When Be2GeSiAs4 (I-4) is calculated with HSE, the theoretical min. direct gap is 1.72 eV.

When Ba₆Te₅S (C2/m, no. 12) (at 300 K) is calculated with r²SCAN+rVV10, the frequency ω at which the normalized cumulative κ_L reaches 50% is 35 cm⁻¹ and the frequency ω at which the normalized cumulative κ_L reaches 90% is 76 cm⁻¹.